DFT results

crystal & symmetry & theory & conventional cell volume [Å³] & number of formula units Z \\
\hline
Cs2Au2Br5I & Fmm2 & PET-OMat-S (machine-learned potential) & 1554 & 4 \\